- orthorhombic TiGe2(111) covered by cubic ScAs(100): r2SCAN+rVV10 work of separation 0.945 J/m², shortest distance across 2.47 Å, contact potential -0.117 eV
- Fm-3m K2Te(111) on Cmcm CaSO4(010): r2SCAN+rVV10 with HSE06 band edges valence offset (film less substrate) 4.07 eV, conduction offset (film less substrate) -1.37 eV